DFT results

When MgSn2O3 (C2/m) is calculated with r2SCAN+D3(BJ), the volume of the conventional unit cell (24 atoms) is 399.7 Å³. We ran r2SCAN on ZrTaNi6 (P-6m2) and found that its unit cell volume (Z = 1) is 98.88 Å³.